DFT results

compound	space group	case	theory	surface energy [J/m²]
orthorhombic IrAlSi (iridium aluminum silicide)	Pnma, No. 62	(011)-oriented surface	r²SCAN	1.21
cubic Ca₃ZnO (calcium zinc oxide)	Pm3̄m, No. 221	(110)-oriented surface	r²SCAN	0.73
monoclinic Na₂Sn₂Se₃ (sodium tin selenide)	Cc, No. 9	(010)-oriented surface	r2SCAN+rVV10	0.34
ZnNbO3F	C2/m	(20-1) surface, ending in F over Zn and 2 O	r²SCAN	0.69